First-principles data

Compound; Space group; Functional; Result
intermetallic TiMoGa6; Cmmm; r2SCAN; conventional cell volume (Z = 2) 241.1 Å³
intermetallic Ni5Ga6; Immm; r2SCAN; "conventional cell volume 277.6 Å³; number of atoms in the cell 22; volume per atom 12.62 Å³"
Ga4PAs2Sb; P-4m2; GFN1-xTB (tight binding); conventional cell volume (8 atoms) 198.5 Å³
gallium aluminum phosphide (GaAl2P3); Imm2; PBEsol; "conventional cell volume 244.2 Å³; number of formula units Z 2"
LiFeVO4; Imma; r2SCAN+U; "conventional cell volume 289.8 Å³; number of formula units Z 4"
Na2Li2Se3S; P3m1; MACE-MPA-0+D3(BJ) (machine-learned potential); "conventional cell volume 167.2 Å³; number of formula units Z 1"
intermetallic IrCuAl3; I4mm; HSE06; conventional cell volume (10 atoms) 139.6 Å³
potassium tantalum niobium oxide (K2TaNbO6); P4mm; MACE-MPA-0 (machine-learned potential); "conventional cell volume 133.8 Å³; number of formula units Z 1; volume per atom 13.38 Å³"
strontium gallium selenide (Sr3Ga2Se6); I4/mmm; PBEsol; conventional cell volume (22 atoms) 591.8 Å³
cobalt aluminum vanadium oxide (CoAlV2O8); Cm; r2SCAN; "conventional cell volume 253.7 Å³; number of formula units Z 2"
CdZnSi2Sb2P2; C2; PBEsol; "conventional cell volume 380.3 Å³; number of formula units Z 2"
In3Se4; R-3m; BEEF-vdW; conventional cell volume (hexagonal axes, 21 atoms) 584.4 Å³
K2NiF4-type calcium orthosilicate; I4/mmm; LDA; "conventional cell volume 143.6 Å³; number of atoms in the cell 14; volume per atom 10.26 Å³"
Pd2AlSn3; Pn-3m; r2SCAN; "conventional cell volume 254.4 Å³; number of formula units Z 2"
intermetallic Mg5Pt; Cmcm; r2SCAN; "conventional cell volume (24 atoms) 505.7 Å³; volume per atom 21.07 Å³"
palladium nickel germanide (PdNiGe); Amm2; PBE; "conventional cell volume 250.5 Å³; number of atoms in the cell 18; volume per atom 13.92 Å³"